Simulation summary

MgSn3Te4 [P4/mmm]
functional: r2SCAN+rVV10
band center ε_5p − EF of occupied Te states: -3.37 eV

Y2MgInC [P4/mmm]
functional: r²SCAN
band center ε_2p − EF of occupied C states: -1.94 eV

AgSn2SbSe4 [P2/m]
functional: r2SCAN+rVV10
band center ε_5s − EF of occupied Sb states: -9.09 eV
occupation n_5p per Sb atom: 2.5
occupation n_4p per Se atom: 4.5
band center ε_4p − EF of occupied Se states: -3.49 eV